Calculations on Zn4MnTe4Se (space group I-4) with r2SCAN+rVV10 yield a conduction-band effective mass parallel to the ab plane of 0.62 mₑ and an electron effective mass along c of 0.68 mₑ. Calculations on AgBiS2 (space group R-3m) with r2SCAN yield a conduction-band effective mass parallel to the ab plane of 0.19 mₑ and an electron effective mass along c of 2.1 mₑ.